## MgAl$_2$PbO$_6$ in R3
DD-PBE0 results
theoretical band-gap energy: 3.26 eV

## La$_6$PoO$_{12}$ in R-3
HSE06 hybrid DFT results
theoretical band-gap energy: 2.66 eV

## Ta2W3 in P4/mmm, (001) surface, 8.0 Å film
HSE06 hybrid DFT results
theoretical band-gap energy: 0.00 eV

## Ca$_5$Ga$_2$N$_4$ in Cmce
HSE06 hybrid DFT results
theoretical band-gap energy: 0.00 eV

## AgLi$_2$IrH$_6$ in P-3m1
DFT (PBEsol) results
theoretical band-gap energy: 1.62 eV

## SrMgAg$_2$Zn$_2$ in P-3m1, (11-20) face, 9.0 Å film
r2SCAN meta-GGA results
theoretical band-gap energy: 0.00 eV

## Ca$_2$SeAt$_2$ in R-3m
HSE06 hybrid DFT results
theoretical band-gap energy: 3.26 eV

## ordered BaGeAs$_{0.5}$P$_{1.5}$ in C2, +0.8% uniaxial strain along [001]
r2SCAN meta-GGA results
theoretical band-gap energy: 0.69 eV